the AuCd-type MoPt (001) surface was studied in the study of adsorption in BEEF-vdW (on RPBE's structures), where its σ_BEEF-vdW(ΔE_ads(O)) equals 0.14 eV, its σ_BEEF-vdW(ΔE_ads(N)) equals 0.25 eV and its BEEF-vdW ensemble uncertainty in the adsorption energy difference between N and O equals 0.27 eV.
the Fe3Pd (110) surface (space group Fm-3m) was studied in the study of adsorption in BEEF-vdW (on RPBE's structures), where its σ_BEEF-vdW(ΔE_ads(O)) equals 0.22 eV, its σ_BEEF-vdW(ΔE_ads(N)) equals 0.30 eV and its BEEF-vdW ensemble uncertainty in the adsorption energy difference between N and O equals 0.23 eV.